vertical SnSb2Te4/SnSe2 heterostructure of monolayers
functional: r²SCAN+rVV10 with HSE06 band edges
remark: unreliable, as it has next to no gap
conduction band discontinuity ΔEc (positive if higher in SnSb2Te4): 0.460 eV

Sr4RuO6 (space group R-3c), (11-20) surface
functional: r²SCAN
surface energy γ: 0.89 J m⁻²

CsLiCu2I4 (space group I222)
functional: r²SCAN+rVV10 shifted to the HSE06 gap
RI at 589 nm (along a): 1.99
n (E ∥ b, λ = 589 nm): 1.94
nc(589 nm): 1.95

MgHfN2 (space group I41/amd)
functional: r²SCAN + spin-orbit coupling
number density of carriers of each sign without doping at 600 K: 5.7e+14 cm^-3
number density of carriers of each sign without doping at 900 K: 4.5e+16 cm^-3

MgCa2F6 (space group P-31m), -1.5% uniaxial strain along [0001]
functional: PBEsol
remark: without LO-TO splitting
highest-frequency Γ mode without LO–TO splitting: 428 cm^-1

BiAu2Ca3 (space group P-3m1, No. 164)
functional: r²SCAN
DOS at EF: 0.27 per eV per atom

rutile MgF2, substitutional O on the F site
functional: r²SCAN with HSE06 band edges
number of unpaired electrons in the +3 charge state: 0.00
number of unpaired electrons in the +2 charge state: 1
number of unpaired electrons in the 0 charge state: 1
number of unpaired electrons in the -1 charge state: 0.00

Al9LaCa2 (space group R-3m, No. 166)
functional: r²SCAN
abs(CQ) for La: 15.1 MHz
highest NQR transition frequency for La: 3.23 MHz

AgTaP4O13 (space group P212121, No. 19)
functional: r²SCAN
remark: signs depend on the cell's orientation
ionic contribution to the Pockels coefficient r52: 1.19 pm/V
ionic contribution to the Pockels coefficient r63: -1.06 pm/V
ionic contribution to the Pockels coefficient r41: 0.45 pm/V

a-SnSiWOx (Sn:Si:W = 50:30:20)
functional: r²SCAN+rVV10
remark: a learned potential made the glass
harmonic cV at 500 K: 0.485 J/(g K)
harmonic cV at 600 K: 0.507 J/(g K)

NbSe2 (0001)/Si (110) Schottky contact, fit 3
functional: r²SCAN+rVV10 with HSE06 band edges
remark: this method failed a lab check: a barrier's change between two metals on one substrate
ΦBn: 0.173 eV
ΦBp: 0.943 eV

NpScAgSe4 (space group Imma, No. 74)
functional: r²SCAN+rVV10
electron effective mass mn* (density of states): 14 m₀
NC (300 K): 1.2e+21 cm^-3
gap to the next-higher conduction band in the same spin channel: 0.00 eV
hole effective mass mh*: 2.1 m₀
mdh*: 2.0 m₀
Nv at room temperature: 7.3e+19 cm^-3

NaCuMgF6 (space group P312)
functional: r²SCAN
convex hull distance ΔE_hull: 0.0 meV/atom
cohesive energy: 4.04 eV per atom
D_calc: 3.40 g cm⁻³

In3Tl2RbCl6 (space group C2/m, No. 12)
functional: r²SCAN+rVV10
ΔHf: -1.23 eV per atom

beta-Al2SrO4 (space group P63, No. 173)
functional: r²SCAN
pressure dependence ∂νi/∂P of the highest-frequency vibration: 4.9 cm-1/GPa
Grüneisen parameter γi of the highest-wavenumber mode: 0.46
γ_min for phonon modes with ω ≥ 50 cm-1: -1.0
bulk modulus: 87 GPa

MnSr3O (space group Pm-3m, No. 221)
functional: r²SCAN
V/N: 28.7 A^3/atom

Mn2Pt8P (space group P4/mmm)
functional: r²SCAN
local magnetic moment on Mn: 4.12 μ_B

Sc4NS(0 1 0) (space group C2/m, No. 12), 5.0 Å thick film
functional: BEEF-vdW
workfunction: 3.31 eV

ZnGa2O4 (110) with a BaF2 (110) overlayer
functional: r²SCAN+rVV10
ideal work of separation (W_sep): 0.931 J m⁻²
shortest distance across the interface: 1.98 Å
interface dipole potential step ΔV: -2.11 eV

SnAuRhNi (space group F-43m, No. 216)
functional: r²SCAN
remark: elastically unstable
elastic constant C11: 148 GPa
elastic constant C12: 194 GPa
elastic constant C44: 59.6 GPa

GdLiO2 (space group P21/c, No. 14)
functional: r²SCAN
closest Li–O contact distance: 1.87 Å
closest Gd–O contact distance: 2.24 Å

AgPdHf2 (space group Fm-3m, No. 225)
functional: PBEsol
density of states within about 0.2 eV of the Fermi energy: 1.066 states/eV per atom
average vF: 3.893 10⁵ m/s

Ti3Ta2CN4 (space group P3m1, No. 156)
functional: PBEsol
bulk modulus B: 292 GPa

Mg2PN3 (space group Cmc21), +0.5% uniaxial strain along [001]
functional: r²SCAN
lowest ω_opt(Γ) (< 0 if imaginary): 239.4 cm^-1
mean electronic dielectric constant ε∞: 3.971
static refractive index n(0) averaged over directions: 1.993